Simulation summary

crystal; space group; functional; result
rutile-type zirconium oxide; P4₂/mnm, tetragonal; rigid-ion Morse (force field); conventional cell volume (Z = 2) 76.75 Å³
Sn₂PO₄Cl; Ama2, orthorhombic; PET-OMAD-S (machine-learned potential); "conventional cell volume 553.0 Å³; number of formula units Z 4"
AgNO₂ (silver(I) nitrite); Imm2, orthorhombic; HSE06+D3; "conventional cell volume 112.6 Å³; number of formula units Z 2"
LiSi₂O₃N; Pc, monoclinic; DFT-r2SCAN; conventional cell volume (14 atoms) 156.4 Å³
PbVO₄; P3̄, trigonal; DFT-r2SCAN; "conventional cell volume 192.7 Å³; number of atoms in the cell 12"
Cr₃Te₂Se₂; C2/m, monoclinic; r2SCAN+rVV10; "conventional cell volume (Z = 2) 313.6 Å³; volume per atom 22.40 Å³"
LiEuBeF5; P3; DFT-r2SCAN; "conventional cell volume 87.20 Å³; number of atoms in the cell 8"
ordered ZnTe₀.₇₅Se₀.₂₅; P4̄3m, cubic; PBE+D3(BJ); "conventional cell volume 216.5 Å³; number of atoms in the cell 8; volume per atom 27.06 Å³"
NbPd₆Sb; P4/mmm, tetragonal; DFT-r2SCAN; conventional cell volume (Z = 1) 126.4 Å³
PbGeSi₃; C2/m, monoclinic; DFT-r2SCAN; "conventional cell volume 478.2 Å³; number of atoms in the cell 20"
SmFe4Al8; I4/mmm; DFT-r2SCAN; "conventional cell volume 384.0 Å³; number of atoms in the cell 26; volume per atom 14.77 Å³"
NbO2F; I-4; DFT-r2SCAN; conventional cell volume (Z = 8) 478.1 Å³